Simulation summary

BaSeBr [Immm] | HSE06 hybrid DFT | unit-cell volume: 445.8 Å³ | number of atoms in the cell: 12 | volume per atom: 37.15 Å³
Ca$_{2}$InCuP$_{2}$ [P-6m2] | DFT (PBEsol) | volume of the unit cell (Z = 1): 125.1 Å³
ZnLaSn [P4/nmm] | MACE-MPA-0 (machine-learned potential) | unit-cell volume: 157.8 Å³ | number of atoms in the cell: 6
Cs2NaSbF6 [Fm-3m] | HSE06 hybrid DFT | volume of the unit cell (40 atoms): 767.1 Å³
Si$_{6}$CGe$_{5}$ [C2] | HISS+SOC | volume of the conventional unit cell: 448.3 Å³ | number of formula units Z: 2 | volume per atom: 18.68 Å³
Rb$_{3}$VO$_{8}$ [I-42m] | DFT (PBEsol) | volume of the conventional unit cell: 377.3 Å³ | number of formula units Z: 2 | volume per atom: 15.72 Å³
Pd$_{2}$Pt$_{2}$GeSi$_{3}$ [Pm] | DFT (PBEsol) | unit cell volume: 120.1 Å³ | number of atoms in the cell: 8
ScBN$_{2}$ [P4/mmm] | PET-OMAD-S (machine-learned potential) | unit cell volume: 36.48 Å³ | number of atoms in the cell: 4
Nb$_{2}$CAs MAX phase | r2SCAN meta-GGA | unit cell volume (Z = 2): 115.0 Å³
Y$_{4}$AsP$_{2}$Sb [Cmmm] | MACE-MPA-0 (machine-learned potential) | unit-cell volume (16 atoms): 401.7 Å³ | volume per atom: 25.11 Å³
Ca$_{3}$V$_{2}$O$_{8}$ [C2/m] | DFT (PBEsol) | volume of the unit cell: 333.4 Å³ | number of atoms in the cell: 26
B4AsP3 [P-43m] | GFN1-xTB (tight binding) | conventional cell volume: 98.04 Å³ | number of formula units Z: 1
Li$_{4}$Zn$_{5}$In$_{2}$SnN$_{8}$ [P-42m] | HSE06 hybrid DFT | volume of the unit cell (20 atoms): 231.2 Å³
LiGdHg5Cd5Te6Se6 [P1] | r2SCAN+rVV10 | unit cell volume (Z = 1): 756.2 Å³
D022 TaAl3 [I4/mmm] | SCAN | volume of the unit cell: 123.8 Å³ | number of formula units Z: 2 | volume per atom: 15.47 Å³
Na2BaBi3ReO13 [P-3] | vdW-DF-cx | volume of the conventional unit cell (Z = 2): 629.2 Å³ | volume per atom: 15.73 Å³